Calculated properties

HSE06 hybrid DFT predicts that Sn vacancy in SnGeS3 (P21/c) (remark: further charges may be stable) has a (+2/0) transition level below the conduction band of 1.87 eV and a (0/-2) transition level below the conduction band of 1.71 eV.
r2SCAN with HSE06 band edges gives a Si_i center in BaSiN2 (Cmce) (remark: further charges may be stable) a (+4/+3) transition level below the conduction band of 3.64 eV, a (+3/+2) triple donor level above the valence band of 0.95 eV, a (+3/+2) triple donor level below the conduction band of 3.17 eV, a (+2/+1) double donor level above the valence band of 1.40 eV and a (+2/+1) double donor level below the conduction band of 2.73 eV.
HSE06 hybrid DFT predicts that a Te_As center in zinc-blende GaAs (remark: further charges may be stable) has a donor ionization energy (+1/0) of 0.00 eV. In the lab, GaAs (zincblende, F-43m) shows a defect level below the conduction band of 0.0058 eV (for Te, donor).
r2SCAN+rVV10 with HSE06 band edges gives an O_Se center in Ba2OSe (Pmn2_1) a donor ionization energy (+1/0) of 2.52 eV.
r2SCAN with HSE06 band edges predicts that a V_N center in AlN (P4_2/mnm) has a (0/-1) acceptor level below the conduction band of 0.48 eV.
r2SCAN with HSE06 band edges gives a La_Ba center in h-BaTiO3 (site 2b at 0 0 0.25) (remark: further charges may be stable; The perfect crystal gains by a distortion that a defect or a carrier set off in another calculation, so it is probably unstable at 0 K, and these numbers are for the undistorted form) a donor ionization energy (+1/0) of 0.00 eV.
DD-RSH-CAM predicts that Sb on In's site in InAl4Sb5 (Imm2) has a (+2/+1) double donor level below the conduction band of 1.19 eV and a donor ionization energy (+1/0) of 0.80 eV.
r2SCAN with HSE06 band edges predicts that an O_i center in La2Si2O7 (C2/m) has a (+2/+1) double donor level below the conduction band of 6.18 eV, a (+1/0) donor level above the valence band of 0.89 eV, a donor ionization energy (+1/0) of 5.33 eV, an acceptor ionization energy (0/-1) of 2.79 eV and a (0/-1) acceptor level below the conduction band of 3.43 eV.
r2SCAN+rVV10 with HSE06 band edges predicts that F on O's site in Hg2GeO4 (Fddd) has a donor ionization energy (+1/0) of 0.04 eV.
HSE06 hybrid DFT gives a V_Ca center in Ca2HfZrO6 (P2_1/c) (remark: further charges may be stable) a (+4/+3) transition level below the conduction band of 5.70 eV, a (+3/+2) triple donor level below the conduction band of 5.33 eV, a (+2/-2) transition level above the valence band of 1.26 eV and a (+2/-2) transition level below the conduction band of 4.59 eV.